Computed values

At the r2SCAN level, Zn2Au2AgMg in P-3m1 shows a ⟨q_Bader⟩(Mg) of 1.63 e, a ⟨q_Bader⟩(Ag) of -0.20 e, a ⟨q_Bader⟩(Au) of -1.10 e and a ⟨q_Bader⟩(Zn) of 0.39 e.